DFT results

Within r²SCAN+rVV10, Na4EuGe2Te6 (C2) is found to have a field gradient Vzz (Eu) of -2.18 ×10²¹ V/m², a field gradient's asymmetry (Eu) of 0.01, a quadrupole coupling size (Eu) of 47.7 MHz, a highest NQR line (Eu) of 14.3 MHz, a field gradient Vzz (Ge) of -4.47 ×10²¹ V/m² and a field gradient's asymmetry (Ge) of 0.05.

Within DFT (r2SCAN), YbNi4Au (F-43m) is found to have a field gradient Vzz (Yb) of 0.00 ×10²¹ V/m², a field gradient Vzz (Ni) of 0.47 ×10²¹ V/m², a field gradient's asymmetry (Ni) of 0.00, a quadrupole coupling size (Ni) of 1.82 MHz, a highest NQR line (Ni) of 0.912 MHz and a field gradient Vzz (Au) of 0.00 ×10²¹ V/m².

NaZnSbS3 (P2_1/m) was studied in r²SCAN+rVV10, where its field gradient Vzz (Na) equals 0.95 ×10²¹ V/m², its field gradient's asymmetry (Na) equals 0.24, its quadrupole coupling size (Na) equals 2.39 MHz, its highest NQR line (Na) equals 1.21 MHz, its field gradient Vzz (Zn) equals -2.36 ×10²¹ V/m² and its field gradient's asymmetry (Zn) equals 0.17.

Within DFT (r2SCAN), ScRh2Ga3 (Cmcm) is found to have a field gradient Vzz (Sc) of -3.43 ×10²¹ V/m², a field gradient's asymmetry (Sc) of 0.60, a quadrupole coupling size (Sc) of 18.2 MHz, a highest NQR line (Sc) of 3.76 MHz, a field gradient Vzz (Rh) of -5.17 ×10²¹ V/m² and a field gradient's asymmetry (Rh) of 0.55.

Within DFT (r2SCAN), La2PtCuGe2 (P-6m2) is found to have a field gradient Vzz (La) of -4.99 ×10²¹ V/m², a field gradient's asymmetry (La) of 0.00, a quadrupole coupling size (La) of 24.8 MHz, a highest NQR line (La) of 5.32 MHz, a field gradient Vzz (Cu) of 6.29 ×10²¹ V/m² and a field gradient's asymmetry (Cu) of 0.00.

Within DFT (r2SCAN), Ca2NiRhGa (Imm2) is found to have a field gradient Vzz (Ca) of -2.78 ×10²¹ V/m², a field gradient's asymmetry (Ca) of 0.67, a quadrupole coupling size (Ca) of 2.74 MHz, a highest NQR line (Ca) of 0.560 MHz, a field gradient Vzz (Ni) of -5.89 ×10²¹ V/m² and a field gradient's asymmetry (Ni) of 0.32.

Within DFT (r2SCAN), Sc3Fe2Si4 (C2/m) is found to have a field gradient Vzz (Fe) of 3.80 ×10²¹ V/m² and a field gradient's asymmetry (Fe) of 0.33.

CuBSe2 (Pna2_1) was studied in DFT (r2SCAN), where its field gradient Vzz (Cu) equals 1.62 ×10²¹ V/m², its field gradient's asymmetry (Cu) equals 0.03, its quadrupole coupling size (Cu) equals 8.60 MHz, its highest NQR line (Cu) equals 4.30 MHz, its field gradient Vzz (B) equals 0.181 ×10²¹ V/m² and its field gradient's asymmetry (B) equals 0.87.

Within r²SCAN+rVV10, RbInBr6 (P1) is found to have a field gradient Vzz (Rb) of -2.10 ×10²¹ V/m², a field gradient's asymmetry (Rb) of 0.55, a quadrupole coupling size (Rb) of 6.79 MHz, a highest NQR line (Rb) of 3.56 MHz, a field gradient Vzz (In) of -2.46 ×10²¹ V/m² and a field gradient's asymmetry (In) of 0.33.

Ba2CaCu2ZnO6 (P4/mmm) was studied in r²SCAN+U, where its field gradient Vzz (Ba) equals 3.71 ×10²¹ V/m², its field gradient's asymmetry (Ba) equals 0.00, its quadrupole coupling size (Ba) equals 21.2 MHz, its highest NQR line (Ba) equals 10.6 MHz, its field gradient Vzz (Ca) equals -1.13 ×10²¹ V/m² and its field gradient's asymmetry (Ca) equals 0.00.

Within r²SCAN+rVV10, RbRhAs (P4/nmm) is found to have a field gradient Vzz (Rb) of -4.19 ×10²¹ V/m², a field gradient's asymmetry (Rb) of 0.00, a quadrupole coupling size (Rb) of 13.5 MHz, a highest NQR line (Rb) of 6.76 MHz, a field gradient Vzz (Rh) of 0.77 ×10²¹ V/m² and a field gradient's asymmetry (Rh) of 0.00.

TiVGaC (P-6m2) was studied in DFT (r2SCAN), where its field gradient Vzz (Ti) equals 2.13 ×10²¹ V/m², its field gradient's asymmetry (Ti) equals 0.00, its quadrupole coupling size (Ti) equals 12.8 MHz, its highest NQR line (Ti) equals 2.73 MHz, its field gradient Vzz (V) equals 0.10 ×10²¹ V/m² and its field gradient's asymmetry (V) equals 0.00.

Ac2H2SeS (P-3m1) was studied in DFT (r2SCAN), where its field gradient Vzz (Ac) equals 20.3 ×10²¹ V/m², its field gradient's asymmetry (Ac) equals 0.00, its field gradient Vzz (H) equals -0.35 ×10²¹ V/m², its field gradient's asymmetry (H) equals 0.00, its quadrupole coupling size (H) equals 0.024 MHz and its highest NQR line (H) equals 0.018 MHz.

KCe2Se4 (Imma) was studied in r²SCAN+rVV10, where its field gradient Vzz (K) equals 0.54 ×10²¹ V/m², its field gradient's asymmetry (K) equals 0.19, its quadrupole coupling size (K) equals 0.790 MHz and its highest NQR line (K) equals 0.397 MHz.

Tl2BaWF8 (P-1) was studied in r²SCAN+U, where its field gradient Vzz (W) equals 23.9 ×10²¹ V/m² and its field gradient's asymmetry (W) equals 0.38.

FeIr2 (C2/m) was studied in DFT (r2SCAN), where its field gradient Vzz (Fe) equals 0.80 ×10²¹ V/m².

Within DFT (r2SCAN), Nb4RuIr3 (Pmmm) is found to have a field gradient Vzz (Ru) of 6.15 ×10²¹ V/m², a field gradient's asymmetry (Ru) of 0.04, a quadrupole coupling size (Ru) of 68.4 MHz and a highest NQR line (Ru) of 20.5 MHz.

Within r²SCAN+rVV10, C20H20N2NiO10 (P-1) is found to have a field gradient Vzz (N) of -5.10 ×10²¹ V/m², a field gradient's asymmetry (N) of 0.41, a quadrupole coupling size (N) of 2.52 MHz, a highest NQR line (N) of 2.15 MHz, a field gradient Vzz (Ni) of -3.32 ×10²¹ V/m² and a field gradient's asymmetry (Ni) of 0.17.

Within DFT (r2SCAN), SrCa2LaPd (P4/mmm) is found to have a field gradient Vzz (Pd) of 17.6 ×10²¹ V/m², a field gradient's asymmetry (Pd) of 0.00, a quadrupole coupling size (Pd) of 281 MHz and a highest NQR line (Pd) of 84.2 MHz.

FeNi3Pt4 (I4/mmm) was studied in DFT (r2SCAN), where its field gradient Vzz (Fe) equals -2.04 ×10²¹ V/m² and its field gradient's asymmetry (Fe) equals 0.00.

Within r²SCAN+rVV10, Ag2MgSnTe4 (I-42m) is found to have a field gradient Vzz (Sn) of 1.18 ×10²¹ V/m², a field gradient's asymmetry (Sn) of 0.00, a field gradient Vzz (Te) of 44.9 ×10²¹ V/m² and a field gradient's asymmetry (Te) of 0.10.

NbVGaC (P-6m2) was studied in DFT (r2SCAN), where its field gradient Vzz (Nb) equals 4.72 ×10²¹ V/m², its field gradient's asymmetry (Nb) equals 0.01, its quadrupole coupling size (Nb) equals 36.5 MHz, its highest NQR line (Nb) equals 6.08 MHz, its field gradient Vzz (V) equals 0.70 ×10²¹ V/m² and its field gradient's asymmetry (V) equals 0.02.

Sr2MgBiSb (Cmc2_1) was studied in r²SCAN+rVV10, where its field gradient Vzz (Mg) equals -0.88 ×10²¹ V/m², its field gradient's asymmetry (Mg) equals 0.86, its quadrupole coupling size (Mg) equals 4.26 MHz, its highest NQR line (Mg) equals 1.15 MHz, its field gradient Vzz (Bi) equals -22.6 ×10²¹ V/m² and its field gradient's asymmetry (Bi) equals 0.95.

Within DFT (r2SCAN), BiInNbO6 (P4_2nm) is found to have a field gradient Vzz (Bi) of -13.1 ×10²¹ V/m², a field gradient's asymmetry (Bi) of 0.87, a quadrupole coupling size (Bi) of 134 MHz, a highest NQR line (Bi) of 20.9 MHz, a field gradient Vzz (In) of 7.09 ×10²¹ V/m² and a field gradient's asymmetry (In) of 0.28.

Within DFT (r2SCAN), LaOsSi3 (I4mm) is found to have a field gradient Vzz (La) of 2.47 ×10²¹ V/m², a field gradient's asymmetry (La) of 0.00, a quadrupole coupling size (La) of 12.3 MHz and a highest NQR line (La) of 2.64 MHz.

SrTeSe2 (Pmn2_1) was studied in r²SCAN+rVV10, where its field gradient Vzz (Se) equals 40.3 ×10²¹ V/m² and its field gradient's asymmetry (Se) equals 0.12.

Ba(PF6)Cl (R3m) was studied in DFT (r2SCAN), where its field gradient Vzz (Ba) equals -2.09 ×10²¹ V/m², its field gradient's asymmetry (Ba) equals 0.00, its quadrupole coupling size (Ba) equals 11.9 MHz, its highest NQR line (Ba) equals 5.95 MHz, its field gradient Vzz (P) equals -0.20 ×10²¹ V/m² and its field gradient's asymmetry (P) equals 0.00.

Co2NiPd6 (C2/m) was studied in DFT (r2SCAN), where its field gradient Vzz (Co) equals 3.60 ×10²¹ V/m², its field gradient's asymmetry (Co) equals 0.24, its quadrupole coupling size (Co) equals 36.6 MHz, its highest NQR line (Co) equals 7.79 MHz, its field gradient Vzz (Ni) equals 2.90 ×10²¹ V/m² and its field gradient's asymmetry (Ni) equals 0.87.

PbBiO(AsO4) (C2/m) was studied in DFT (r2SCAN), where its field gradient Vzz (Pb) equals -15.5 ×10²¹ V/m², its field gradient's asymmetry (Pb) equals 0.11, its field gradient Vzz (Bi) equals -69.0 ×10²¹ V/m², its field gradient's asymmetry (Bi) equals 0.56, its quadrupole coupling size (Bi) equals 704 MHz and its highest NQR line (Bi) equals 114 MHz.

Within r²SCAN+U, MgFeV(P2O7)2 (P1) is found to have a field gradient Vzz (V) of -5.92 ×10²¹ V/m², a field gradient's asymmetry (V) of 0.58, a quadrupole coupling size (V) of 7.45 MHz and a highest NQR line (V) of 1.54 MHz.

Within DFT (r2SCAN), Ti2NbIn (P4/mmm) is found to have a field gradient Vzz (Ti) of 0.54 ×10²¹ V/m², a field gradient's asymmetry (Ti) of 0.00, a quadrupole coupling size (Ti) of 3.20 MHz, a highest NQR line (Ti) of 0.686 MHz, a field gradient Vzz (Nb) of 9.48 ×10²¹ V/m² and a field gradient's asymmetry (Nb) of 0.00.

La2RuIr3Si4 (P-4m2) was studied in DFT (r2SCAN), where its field gradient Vzz (La) equals -9.50 ×10²¹ V/m², its field gradient's asymmetry (La) equals 0.09, its quadrupole coupling size (La) equals 47.3 MHz, its highest NQR line (La) equals 10.1 MHz and its field gradient's asymmetry (Ru) equals 0.00.